Computed values

r2SCAN gives Y3Mg3PdCu2 (P-62m) an electric field gradient Vzz at Y of -1.49 ×10²¹ V/m², an asymmetry parameter of the electric field gradient at Y of 0.62, an electric field gradient Vzz at Mg of 0.50 ×10²¹ V/m², an asymmetry parameter of the electric field gradient at Mg of 0.67, an absolute value of eQV_zz/h at the magnesium nucleus of 2.42 MHz and a highest Mg NQR frequency of 0.676 MHz.
r²SCAN+U gives monoclinic Ac2BiNiO6 (C2/m) an electric field gradient Vzz at Bi of -3.58 ×10²¹ V/m², an asymmetry parameter of the electric field gradient at Bi of 0.95, an absolute value of eQV_zz/h at the bismuth nucleus of 36.6 MHz, a highest Bi NQR frequency of 5.62 MHz, an electric field gradient Vzz at Ni of 2.25 ×10²¹ V/m² and an asymmetry parameter of the electric field gradient at Ni of 0.04.